Calculated properties

Boltzmann equation in the hybrid HSE06 predicts that Zr3O3N2 (Cmcm) has an off-diagonal fraction κOD/κL at 300 K from phonon Boltzmann transport at the HSE06 level of 2.79 %, a HSE06 Boltzmann-transport lattice thermal conductivity anisotropy (highest/lowest direction) at 300 K of 1.41, a smallest principal value of the HSE06 BTE lattice thermal conductivity tensor at 300 K of 12.77 W m-1 K-1, an average phonon linewidth as a percentage of frequency at 300 K from a BTE calculation at the HSE06 level of 1.59 % and a Tr(κph)/3 at 300 K at the HSE06 level of 15.7 W m-1 K-1.
r²SCAN+rVV10 predicts that trigonal La3P2Te (P-3m1, trigonal) has an unscreened plasma energy of the conduction electrons of 2.99 eV, a lowest unscreened intraband plasma energy over electric-field directions of 1.66 eV, a lowest bulk plasmon energy of 1.21 eV, an interband absorption onset energy of 0.44 eV, an extent of the optically clear region above the plasmon energy of 0.59 eV and a fraction of incident sunlight absorbed by an opaque specimen of 66 %.
r²SCAN+rVV10 gives monoclinic cesium terbium sulfide CsTb5S8 (C2/m, monoclinic) a minimum Tb–S interatomic distance of 2.66 Å and a minimum Cs–S interatomic distance of 3.64 Å.
r²SCAN+U gives tetragonal magnesium cobalt manganese oxide Mg14CoMnO16 (P4/mmm, tetragonal) a magnetization M of 0.00 Bohr magnetons per atom.
HSE predicts that the B-Cr pair (B_Si–Cr_i) in silicon has a total magnetization for charge state q = +1 of 4 Bohr magnetons and a total magnetization for charge state q = 0 of 5 Bohr magnetons.
r²SCAN gives BaMg2Si2 (I4/mmm) a wavenumber shift per unit pressure of the highest-lying mode of 12.2 cm-1/GPa, a Grüneisen constant of the highest-frequency vibration of 1.83, a γ_min for phonon modes with ω ≥ 50 cm-1 of 0.8 and a B of 53 GPa.
HSE gives tetragonal Cs2NbBr2Cl4 (I4/mmm, tetragonal) a calculated bandgap energy of 1.35 eV.
r²SCAN+rVV10 gives trigonal cesium calcium erbium bromide CsCaErBr6 (P312, trigonal) an occupation n_5p per Cs atom of 6.0, a mean energy of the filled cesium 5p states measured from the valence band edge of -6.11 eV, an occupation n_5d per Er atom of 1.7, an occupation n_4p per Br atom of 5.6 and a mean energy of the filled bromine 4p states measured from the valence band edge of -0.88 eV.
r²SCAN predicts that Pd2Pt3Sb2 (C2/m) has an imaginary part of the dielectric constant due to interband transitions at 3 eV of 11 and an imaginary part of the dielectric constant due to interband transitions at 5 eV of 7.8.
HSE06 + spin-orbit coupling gives electrons in tetragonal copper tungsten telluride Cu2WTe4 (I-42m, tetragonal) an absolute Seebeck coefficient S(T = 300 K) at doping level N = 1e+18 cm⁻³ of -512 uV/K, an absolute Seebeck coefficient S(T = 300 K) at doping level N = 1e+19 cm⁻³ of -317 uV/K, an absolute Seebeck coefficient S(T = 300 K) at doping level N = 1e+20 cm⁻³ of -154 uV/K and an absolute Seebeck coefficient S(T = 300 K) at doping level N = 1e+21 cm⁻³ of -114 uV/K.
r²SCAN gives tetragonal yttrium titanium manganese silicide Y2TiMnSi2 (P-4m2, tetragonal) a free-carrier plasma frequency of 2.09 eV, a √⟨v_F²⟩ of 2.79 ×10⁵ m/s, a ρ·λ of 33.5 ×10⁻¹⁶ Ω m², an ωp,min of 1.39 eV, a maximum Drude plasma frequency of 2.36 eV and a ρλ product along the best axis of 26.8 ×10⁻¹⁶ Ω m².
r²SCAN+U gives trigonal indium gallium vanadium fluoride InGaVF6 (11-20) (P312, trigonal) (F termination above F, F and InGaV) a tensile surface stress τ averaged over in-plane directions of 0.1 N/m.
r²SCAN + spin-orbit coupling gives trigonal potassium manganese actinium chloride KMnAcCl6 (P-31c, trigonal) a magnetocrystalline anisotropy K of -0.017 MJ/m³ and a magnetocrystalline anisotropy (MCA) of -0.030 meV per magnetic atom.
r²SCAN+rVV10 gives rhombohedral cesium terbium sulfide CsTbS2 (10-14) (R-3m, rhombohedral) (S termination above CsTb) (remark: 4f levels left out) an ESS − EV (filled surface states) of 0.14 eV and a tensile surface stress τ averaged over in-plane directions of 0.5 N/m.
r²SCAN with HSE06 band edges predicts that the Mg self-interstitial (Mg_i) in monoclinic MgTeO4 (P2/c, monoclinic) (in equilibrium with the phases into which the crystal would decompose) (remark: further charges may be stable) has a defect formation energy of the +2 charge state for EF at the valence band edge of -1.40 eV, a defect formation energy of the +1 charge state for EF at the valence band edge of 1.41 eV and a defect formation energy of the 0 charge state for EF at the valence band edge of 4.21 eV.
r²SCAN gives orthorhombic lithium technetium oxide Li3TcO4 (Pmmn, orthorhombic) an average electron effective mass of 2.70 m₀.